Calculations on Sc₃GaTe₂ [C2/m, #12] with r2SCAN yield a C44 of 49.5 GPa, a C55 of 48.8 GPa, a C66 of 37.0 GPa, a C15 of -14.5 GPa, a C25 of 15.5 GPa and a C35 of -0.3 GPa.
Calculations on Cs3Bi2Br6Cl3 [P-3m1] with r2SCAN+rVV10 yield a C11 of 29.3 GPa, a C12 of 11.2 GPa, a C13 of 11.3 GPa, a C33 of 30.8 GPa, a C44 of 8.7 GPa and a C14 of 0.6 GPa.